Calculations on LaRhIrO6 (P-31c) with r2SCAN yield an elastic constant (C11) of 235 GPa, an elastic constant (C12) of 146 GPa, an elastic constant (C13) of 114 GPa, an elastic constant (C33) of 162 GPa, an elastic constant (C44) of 54.5 GPa and an elastic constant (C15) of 15.9 GPa.

With r2SCAN, we obtain for TiCuAu4 (Pmmm) an elastic constant (C44) of 55.6 GPa, an elastic constant (C55) of 40.8 GPa and an elastic constant (C66) of 80.1 GPa.

Calculations on YPtIn2 (Cmcm) with r2SCAN yield an elastic constant (C44) of 55.2 GPa, an elastic constant (C55) of 79.6 GPa and an elastic constant (C66) of 36.3 GPa.

Calculations on ZnIn2Te4 (I-42m) with r2SCAN+rVV10 and r2SCAN yield an elastic constant (C11) of 46.1 GPa, an elastic constant (C12) of 25.0 GPa, an elastic constant (C13) of 25.5 GPa, an elastic constant (C33) of 47.1 GPa, an elastic constant (C44) of 24.4 GPa and an elastic constant (C66) of 24.7 GPa.

With r2SCAN, we obtain for Sc3RuSi3 (C2/m) an elastic constant (C11) of 224 GPa, an elastic constant (C12) of 80.2 GPa, an elastic constant (C13) of 52.1 GPa, an elastic constant (C22) of 212 GPa, an elastic constant (C23) of 79.4 GPa and an elastic constant (C33) of 242 GPa.

Calculations on Sc3ZrAs4 (Cmmm) with r2SCAN yield an elastic constant (C11) of 184 GPa, an elastic constant (C12) of 36.0 GPa, an elastic constant (C13) of 79.9 GPa, an elastic constant (C22) of 232 GPa, an elastic constant (C23) of 35.5 GPa and an elastic constant (C33) of 185 GPa.

Calculations on Y2Sb (I4/mmm) with r2SCAN+rVV10 yield an elastic constant (C11) of 93.5 GPa, an elastic constant (C12) of 41.0 GPa, an elastic constant (C13) of 39.8 GPa, an elastic constant (C33) of 149 GPa, an elastic constant (C44) of 38.5 GPa and an elastic constant (C66) of 49.7 GPa.

Calculations on Ca3YAu4 (Im-3m) with r2SCAN yield an elastic constant (C11) of 95.0 GPa, an elastic constant (C12) of 52.6 GPa and an elastic constant (C44) of 27.3 GPa.

Calculations on MgAg4Au (C2/m) with r2SCAN yield an elastic constant (C46) of -0.8 GPa.

Calculations on Ba2SrO3 (Immm) with r2SCAN yield an elastic constant (C44) of 38.9 GPa, an elastic constant (C55) of 46.5 GPa and an elastic constant (C66) of 39.5 GPa.

With r2SCAN+rVV10, we obtain for MgCd2Te3 (Cc) an elastic constant (C46) of -5.2 GPa.

Calculations on Np2Tc3Si4 (P21/c) with r2SCAN yield an elastic constant (C11) of 241 GPa, an elastic constant (C12) of 71.3 GPa, an elastic constant (C13) of 102 GPa, an elastic constant (C22) of 282 GPa, an elastic constant (C23) of 114 GPa and an elastic constant (C33) of 232 GPa.